DFT results

Compound; Space group; Method; Remark; Energy of mixing from Ca3ZnO4 and Ba3ZnO4 in the Cmmm structure [meV/atom]
Ba2CaZnO4; Cmmm; PBEsol; doubtful: the cell and its end members may not have kept one structure; 102.7